orthorhombic Ba₂Ga₂O₅ (space group Imma, orthorhombic); DFT (r2SCAN); K: 116 GPa
orthorhombic NbVO₅ (space group Pnma, orthorhombic); DFT (r2SCAN); K: 115 GPa
RbRuF6 (space group R-3m); DFT (r2SCAN); K: 19 GPa
high cristobalite (SiO₂); DFT (r2SCAN); K: 158 GPa [experimental value: SiO2 (amorphous): bulk modulus 38 GPa (293 K)]